tetragonal O2Se [P4_12_12] | r2SCAN | electron density-of-states effective mass: 4.4 m_e | conduction band effective density of states Nc at 300 K: 2.3e+20 cm^-3 | ΔE to next CB: 0.24 eV | hole effective mass mh*: 3.3 m_e | density of states effective mass of holes: 3.9 m_e | effective density of states in the valence band at 300 K: 1.9e+20 cm^-3
orthorhombic GeMg2Se4 [Pnma], Ge_Se defect, site 8d at 0.17 0.52 0.25 | r²SCAN with HSE06 band edges | unpaired electron number in the q = +3 state: 1 | unpaired electron number in the q = +2 state: 0.00 | unpaired electron number in the q = 0 state: 2 | unpaired electron number in the q = -1 state: 1 | unpaired electron number in the q = -2 state: 0.00
KSe3 [C2] | r²SCAN+rVV10 | Pugh ratio (K/G): 2.51 | longitudinal elastic wave velocity (vl): 2.39 km/s | shear sound velocity: 1.22 km/s | average sound velocity: 1.36 km/s | T_Debye: 130 K | glass limit of κ_lat: 0.28 W m-1 K-1
triclinic MgO12W4 [P1] | r²SCAN+U | calculated E_gap: 0.00 eV